With r²SCAN+rVV10, we obtain for the Pt(100)/NdS₂(100) interface (remark: this method failed a lab check: work of separation) a work of separation (WoS) of 2.38 J m-2.
With r²SCAN+rVV10, we obtain for the AgGaSe₂(101)/AlInAs₂(100) [zincblende (110)] interface a work of separation (WoS) of 0.690 J m-2, a shortest interatomic distance across the interface of 2.42 Å and an interfacial dipole of 0.220 eV.
Calculations on the 121Sb Mössbauer spectrum of Mg14FeSb (space group P-6m2) with DFT (r2SCAN) yield a Sb Mössbauer shift δ (w.r.t. InSb) of -0.84 mm/s, an eQV_zz(Sb) of -1.77 mm/s and an asymmetry parameter η of the Sb EFG tensor of 0.09.
Calculations on pyrochlore erbium stannate with DFT (r2SCAN) yield a first moment of the normalized erbium partial phonon density of states of 117 cm-1, a first moment of the normalized tin partial phonon density of states of 226 cm-1 and a first moment of the normalized oxygen partial phonon density of states of 444 cm-1.
Calculations on the (110) surface of rock-salt CaO (space group Fm-3m) (ending in half a plane of CaO over CaO, from the bulk band edges) with hybrid DFT (HSE06) yield a valence band maximum below the vacuum level of 5.0 eV.
Calculations on cubic silicon diselenide (SiSe₂) (space group Pa3̄) with SCAN yield a density of states within about 0.4 eV of the Fermi energy of 0.325 states/eV per atom.
With DFT (r2SCAN), we obtain for orthorhombic Ga₂GeSr (space group Pnma) an ε″ (interband, 0.5 eV) of 52, an ε″ (interband, 0.75 eV) of 43, an ε″ (interband, 1 eV) of 27, an ε″ (interband, 1.25 eV) of 26, an ε″ (interband, 1.5 eV) of 30 and an ε″ (interband, 2 eV) of 25.
Calculations on monoclinic FLuO₃Se (space group P2₁/c) with DFT (r2SCAN) yield a conduction-band density-of-states effective mass of 2.9 m_e, an effective density of states in the conduction band at room temperature of 1.2e+20 cm^-3, an energy separation to the next conduction band of 0.00 eV, an effective mass of holes of 3.2 m_e, an effective hole mass for density of states calculations of 7.6 m_e and an effective density of states at the valence band edge at room temperature of 5.3e+20 cm^-3.
With DFT (r2SCAN), we obtain for tetragonal Cu₃Nb₅ (space group P4/mmm) a calculated density of 8.690 g/cc, an average nearest-neighbor distance ⟨dNN⟩ of 2.742 Å, a cell length a of 2.742 Å, a lattice constant c of 16.66 Å and a Nb-site bond distance averaged over the first neighbor shell of 2.916 Å.
With DFT (r2SCAN), we obtain for Ni6Pt2Ge (space group C2/m) an average QTAIM atomic volume of Ni of 10.6 Å³, an average QTAIM atomic volume of Pt of 16.1 Å³ and an average QTAIM atomic volume of Ge of 12.5 Å³.
With DFT (r2SCAN), we obtain for monoclinic AlBi₃O₃₆Ta₁₂ (010) (space group Cm) a specific surface energy of 0.9 J m-2.
With DFT (r2SCAN), we obtain for tetragonal cesium tetraperoxotantalate (Cs₃Ta(O₂)₄) (space group I4̄2m) (remark: signs depend on the cell's orientation) a piezoelectric stress coefficient e14 of -0.06 C/m² and a piezoelectric stress coefficient e36 of -0.21 C/m².